Computed values

We ran SevenNet-0 (machine-learned potential) on Pb4SeTe2S (Cmmm) and found that its unit cell volume (16 atoms) is 518.8 Å³.

When BaCaCdP2 (Cmc21) is calculated with HSE06, the unit cell volume (20 atoms) is 532.0 Å³.

When Ac3 Cd1 Na1 O6 (No. 160) is calculated with r2SCAN, the unit cell volume (hexagonal axes, Z = 3) is 580.1 Å³ and the volume per atom is 17.58 Å³.

We ran PBEsol on LaIrGa3 (I4mm) and found that its unit cell volume is 194.1 Å³ and its number of formula units Z is 2.

We ran r2SCAN on AgMg2GaSe4 (I-42m) and found that its unit cell volume (16 atoms) is 408.3 Å³.

We ran HSE06 on Mn2PtSn (F-43m) (remark: not the ground state) and found that its unit cell volume is 279.7 Å³ and its number of atoms in the cell is 16.

We ran r2SCAN on Ca3LaIr (P4/mmm) and found that its unit cell volume (5 atoms) is 180.0 Å³ and its volume per atom is 35.99 Å³.

We ran PBEsol on LaAlGa2O6 (R-3) and found that its unit cell volume (hexagonal axes, Z = 3) is 371.2 Å³.

We ran PBE on Nb3 Sb2 Ti3 (No. 155) and found that its unit cell volume (hexagonal axes, Z = 3) is 435.6 Å³.

When Zr4Au (C2/m) is calculated with PBEsol, the unit cell volume (10 atoms) is 209.8 Å³.

When Al1 Ga1 P2 (No. 115) is calculated with SCAN, the unit cell volume is 81.96 Å³ and the number of atoms in the cell is 4.

We ran PBE on In4P2AsSb (Pmm2) and found that its unit cell volume is 236.7 Å³ and its number of formula units Z is 1.